Calculated properties

We ran PET-OMat, harmonic, at constant volume, on a structure that the potential relaxed and DFT didn't on Ti2Ta3Si3 in No. 193 and found that its harmonic vibrational heat capacity at T = 298 K using a machine-learning force field (MLFF) is 175.2 J/(mol K).
When LaF3 in No. 176 is calculated with PET-MAD, harmonic, at constant volume, on a structure that the potential relaxed and DFT didn't, the harmonic vibrational heat capacity at T = 298 K using a machine-learning force field (MLFF) is 89.2 J/(mol K). Experiment gives LaF3 (P-3c1) a heat capacity of 99.2 J/(mol K).